Crystal	Space group	Case	Functional	Remark	Result
orthorhombic Lu<sub>2</sub>Ni<sub>3</sub>B<sub>6</sub>	No. 65	-	DFT-r2SCAN	-	interband ε2 (3 eV) 12; interband ε2 (5 eV) 6.1
orthorhombic Rb<sub>2</sub>OsBr<sub>2</sub>Cl<sub>4</sub>	No. 69	-	r2SCAN+rVV10	-	electron mass (along a) 4.6 m_e; electron mass (along b) 5.4 m_e
tetragonal Cd<sub>5</sub>OS<sub>4</sub>	No. 119	O<sub>S</sub>, Wyckoff position 4f (0, 0.5, 0.66), growth conditions most favorable for the defect	r2SCAN with HSE06 band edges	-	formation energy with Fermi level in mid gap 0.24 eV
tetragonal NiPtO<sub>4</sub>	No. 109	-	r2SCAN+U	-	colour CIELAB (L*) 53; colour CIELAB (a*) 11; colour CIELAB (b*) -4; colour CIELAB (C*) 12
rhombohedral Cu<sub>3</sub>VTe<sub>3</sub>Se	No. 160	electrons	r2SCAN + spin-orbit coupling	The undoped crystal's own electrons and holes change the coefficient by 10 μV/K or more up to 10¹⁹ per cm³ at 600 K and up to 10²⁰ at 900 K, and the second set's often at heavier doping and lower temperature too. Those values, of which some even have their sign reversed, hang on the gap, and on giving electrons and holes the same relaxation time. r2SCAN usually makes a gap too narrow. HSE06 gives these bands a gap of 1.03 eV	Seebeck coefficient at 300 K (doping 1e+18 per cm³) -698 μV/K; Seebeck coefficient at 300 K (doping 1e+19 per cm³) -500 μV/K; Seebeck coefficient at 300 K (doping 1e+20 per cm³) -306 μV/K; Seebeck coefficient at 300 K (doping 1e+21 per cm³) -139 μV/K
Ti5Mo	P-3m1	-	HSEsol+SOC	-	density of states within about 0.2 eV of the Fermi level 1.113 states/eV per atom
trigonal GaBNP	No. 156	(11-20) slab, 4.8-Å-thick slab	MS0	-	surface electron affinity 4.03 eV
monoclinic Ba<sub>3</sub>Sr<sub>2</sub>Ca<sub>2</sub>	No. 12	-	DFT-r2SCAN	-	density 2.77 g/cm³